DFT results

Y2Te3 (P21/m) by r2SCAN+rVV10 → mean atomic volume 35.1 Å³ per atom
Ag2HgGeTe2S2 (C2), holes by r2SCAN + SOC (remark: The undoped crystal's own electrons and holes change the coefficient by 10 μV/K or more up to 10¹⁹ per cm³ at 600 K and up to 10²⁰ at 900 K, and the second set's often at heavier doping and lower temperature too. Those values, of which some even have their sign reversed, hang on the gap, and on giving electrons and holes the same relaxation time. r2SCAN usually makes a gap too narrow. HSE06 gives these bands a gap of 0.75 eV) → S (900 K, doping 1e+18 cm⁻³) -138 μV/K, S (900 K, doping 1e+19 cm⁻³) 94 μV/K, S (900 K, doping 1e+20 cm⁻³) 318 μV/K, S (900 K, doping 1e+21 cm⁻³) 152 μV/K